Computed values

the hafnium molybdenum antimonide HfMoSb₄ (space group Cm, #8) was studied in r2SCAN, where its phonon mean free path at 50% cumulative lattice thermal conductivity at 300 K (BTE, r2SCAN) equals 45.0 nm and its 4ph scattering rate Γ_4ph normalised by the total rate for heat-carrying modes at 300 K (BTE with r2SCAN force constants) equals 2.9 %. Within r2SCAN, parawollastonite (CaSiO3) (space group P21/c) is found to have a phonon mean free path at 50% cumulative lattice thermal conductivity at 300 K (BTE, r2SCAN) of 38.5 nm and a 4ph scattering rate Γ_4ph normalised by the total rate for heat-carrying modes at 300 K (BTE with r2SCAN force constants) of 8.0 %. Ba₂GeSi₃O₁₀ (space group P2₁, #4) was studied in r2SCAN, where its phonon mean free path at 50% cumulative lattice thermal conductivity at 300 K (BTE, r2SCAN) equals 13.3 nm, its lattice contribution to the thermal conductivity at 300 K (directional average, single isotope per element, r2SCAN + BTE) equals 1.45 W/mK and its 4ph scattering rate Γ_4ph normalised by the total rate for heat-carrying modes at 300 K (BTE with r2SCAN force constants) equals 17.0 %. orthorhombic holmium orthoferrite was studied in r2SCAN, where its phonon mean free path at 50% cumulative lattice thermal conductivity at 300 K (BTE, r2SCAN) equals 40.3 nm and its 4ph scattering rate Γ_4ph normalised by the total rate for heat-carrying modes at 300 K (BTE with r2SCAN force constants) equals 11.1 %.